First-principles data

| Compound | Symmetry | Theory | Remark | Result |
|---|---|---|---|---|
| trigonal Cu2ScGaO4 | P-3m1 | r²SCAN | - | unit cell volume 94.48 Å³; number of atoms in the cell 8 |
| orthorhombic Zr4SnGe | Imma | GGA-PBEsol | - | unit cell volume 502.0 Å³; number of atoms in the cell 24 |
| monoclinic SnTeS4 | P2/m | r2SCAN+rVV10 | - | unit cell volume (Z = 1) 143.7 Å³; volume per atom 23.95 Å³ |
| hexagonal SrZn5 | P6/mmm | r²SCAN | - | unit cell volume 109.0 Å³; number of atoms in the cell 6; volume per atom 18.17 Å³ |
| monoclinic AgCu4(PO4)3 | C2/c | r²SCAN | - | unit cell volume 906.4 Å³; number of formula units Z 4 |
| full-Heusler Co2FeSi | - | OFR2 | - | unit cell volume (Z = 4) 172.0 Å³ |
| trigonal Cd2SnS3 | P-3m1 | r²SCAN | - | unit cell volume (6 atoms) 130.1 Å³ |
| rhombohedral Al5P2As2Sb | R3m | rVV10 | - | unit cell volume (hexagonal axes) 718.8 Å³; number of formula units Z 3 |
| rhombohedral ZrBrCl | R3m | rVV10 | - | unit cell volume (hexagonal axes, Z = 3) 212.5 Å³; volume per atom 23.62 Å³ |
| rhombohedral Pb2HfZrO6 | R3 | GGA-PBEsol | doubtful: the cell may not be fully relaxed | unit cell volume (hexagonal axes) 494.2 Å³; number of formula units Z 3 |
| monoclinic SiSn | Cm | GGA-PBE | - | unit cell volume (12 atoms) 330.1 Å³ |
| FrPtH2 | Cmcm | r²SCAN | - | unit cell volume (16 atoms) 374.6 Å³ |
| rhombohedral In4GaPSb4 | R3m | GGA-PBEsol | - | unit cell volume (hexagonal axes, 30 atoms) 950.6 Å³ |
| monoclinic Cr4Al | C2/m | r²SCAN | - | unit cell volume (Z = 2) 118.2 Å³ |
| triclinic Li3NiMoO5 | P-1 | r²SCAN | - | unit cell volume 177.4 Å³; number of atoms in the cell 20; volume per atom 8.870 Å³ |
| monoclinic LiMn2F6 | Pc | PBE+U | - | unit cell volume 222.3 Å³; number of atoms in the cell 18; volume per atom 12.35 Å³ |
| NbO-type WN | - | optPBE-vdW | - | unit cell volume 70.80 Å³; number of formula units Z 3; volume per atom 11.80 Å³ |
| monoclinic C10H6Br2Cl2CuF2N2 | P21/c | r2SCAN+rVV10 | - | unit cell volume 662.0 Å³; number of atoms in the cell 50; volume per atom 13.24 Å³ |
| Ba2InSbO6 | P4/mmm | MACE-MPA-0 (machine-learned potential) | - | unit cell volume (Z = 1) 150.5 Å³; volume per atom 15.05 Å³ |
| tetragonal YOs2Si2 | I4/mmm | r²SCAN | - | unit cell volume (10 atoms) 166.8 Å³ |
| orthorhombic VFeP | Pnma | r²SCAN | - | unit cell volume (Z = 4) 135.2 Å³; volume per atom 11.27 Å³ |
| tetragonal Pd2Au3 | P4/mmm | r²SCAN | - | unit cell volume 165.6 Å³; number of formula units Z 2 |
| trigonal InAlN2 | P-3m1 | GGA-PBEsol | - | unit cell volume 100.3 Å³; number of atoms in the cell 8 |
| rhombohedral K3Ag3P2 | R-3m | GGA-PBE | - | unit cell volume (hexagonal axes, 24 atoms) 657.8 Å³ |
| TiTaN2 | P4/mmm | SevenNet-0 (machine-learned potential) | - | unit cell volume 41.02 Å³; number of atoms in the cell 4; volume per atom 10.25 Å³ |
| tetragonal ScAlN2 | P-4m2 | PET-OMAD-S (machine-learned potential) | - | unit cell volume 49.06 Å³; number of atoms in the cell 4; volume per atom 12.27 Å³ |
| cubic RbPN2 | Fd-3m | MACE-MPA-0 (machine-learned potential) | - | unit cell volume 436.1 Å³; number of atoms in the cell 32 |
| B3 BeSe | - | GGA-PBEsol | - | unit cell volume 135.4 Å³; number of formula units Z 4 |
| RbSrIrH6 | F-43m | AM05+SOC | - | unit cell volume 493.8 Å³; number of formula units Z 4 |
| triclinic LiMn(CO3)2 | P-1 | r2SCAN+U | - | unit cell volume (10 atoms) 93.00 Å³; volume per atom 9.300 Å³ |
| B2 ScCd | - | GGA-PBEsol | - | unit cell volume 42.34 Å³; number of formula units Z 1 |
| LaF | P-3m1 | r²SCAN | - | unit cell volume (4 atoms) 98.72 Å³; volume per atom 24.68 Å³ |